Computed values

Calculations on monoclinic Mg₂Mn₂S₃Te (Cm) (spin spiral with a rotation angle of 120°) with DFT (LDA) yield a largest single-site spin moment (m_max) of 4.261 μB and an energy relative to the ferromagnetically initialized state of -272.2 meV per Mn atom.

With r²SCAN with HSE06 band edges, we obtain for a Ni_Zr center in orthorhombic Zr₃O₃N₂ (Cmcm) (4c site at fractional coordinates (0, 0.19, 0.25), growth optimized for forming this defect) a formation energy (EF = Eg/2) of 4.76 eV.

With rev-vdW-DF2, we obtain for monoclinic Sn₃WTe₂S₂Se₄ (Pm) a DOS within ~0.4 eV of EF of 0.342 states/eV per atom.

Calculations on triclinic C₁₃H₁₁Cl₂N (P-1) with r²SCAN+rVV10 yield a principal EFG component Vzz at the N site of -9.03 ×10²¹ V/m², an EFG asymmetry parameter η at the N site of 0.13, a N NQCC (absolute value) of 4.46 MHz and a highest nuclear quadrupole resonance frequency of nitrogen of 3.49 MHz.

With DFT (r2SCAN), we obtain for monoclinic HfTiNb (C2/m) a DOS(EF) (with SOC) of 1.05 per eV per atom and a cohesion energy calculated with SO coupling of 5.62 eV per atom.

With DFT (r2SCAN), we obtain for Hf4NS5 (C2/m) a DOS(EF) (with SOC) of 0.22 per eV per atom and a cohesion energy calculated with SO coupling of 6.08 eV per atom.

Calculations on NH4CaCl3 (Pmc21) with DFT (r2SCAN) yield a N NQCC (absolute value) of 0.108 MHz and a highest nuclear quadrupole resonance frequency of nitrogen of 0.108 MHz.

Calculations on orthorhombic Rb₂PuCl₅ (Pnma) with r²SCAN+rVV10 yield an elastic stiffness constant C44 of 19.0 GPa, an elastic stiffness constant C55 of 8.4 GPa and an elastic stiffness constant C66 of 14.8 GPa.

Calculations on SrPd3P (Cm) with DFT (r2SCAN) yield a dNN(Pd–P) of 2.31 Å and a dNN(Sr–Pd) of 3.06 Å.

With r²SCAN+rVV10 with HSE06 band edges, we obtain for the P4₂/nmc ZrO₂ (001)/Pnma Sr₃SiO (010) heterojunction a valence band step from the substrate to the film of -5.30 eV and a conduction band step from the substrate to the film of -0.288 eV.

With r²SCAN+U, we obtain for Cs2ZnCoO4 (Fddd) a formation energy relative to the convex hull of 114 meV per atom and a ρ_calc of 4.54 g cm⁻³.

With DFT (r2SCAN), we obtain for hexagonal Ta₂V₃Si (P6₃/mmc) a bulk resistivity at room temperature of 74.0 μΩ-cm.